Computed values

Calculations on monoclinic NbMg2N3 (C2/c) with r2SCAN yield a net magnetic moment of 0.00 μB per formula unit. Calculations on orthorhombic Al2Zn3Ba (Pnma) with r2SCAN yield a net magnetic moment of 0.00 μB/formula unit. Calculations on KLi2Be3P3 (P21/m) with r2SCAN yield a total spin moment of 0.00 μB/formula unit. Calculations on orthorhombic WLiCs2F6 (Pmmn) with r²SCAN+U yield a total spin moment of 3.0 μB/formula unit. With PBE, we obtain for Zn3Mn5O12 (P1) a magnetic moment of 0.00 μB per formula unit. Calculations on monoclinic MoBiO4 (P2/c) with r2SCAN yield a magnetic moment per formula unit of 0.00 μB. Calculations on C15 Fe2Gd (Fd-3m) with r²SCANh yield a net magnetic moment of 3.2 μB/formula unit. Calculations on ZrSnS3 (Pnma) with r2SCAN yield a magnetic moment of 0.00 μB/formula unit. Calculations on zinc blende calcium selenide with r2SCAN yield a M_tot of 0.00 μB per formula unit. With r²SCAN+rVV10, we obtain for orthorhombic Al3GaSb4 (Pmn2_1) a total spin moment of 0.00 μB per formula unit. With r²SCANh, we obtain for K2NiF4-type Rb2ZnF4 (I4/mmm) a net magnetic moment of 0.00 μB per formula unit. With r²SCAN+rVV10, we obtain for orthorhombic RhH3 (Cmcm) a total spin moment per formula unit of 0.00 μB.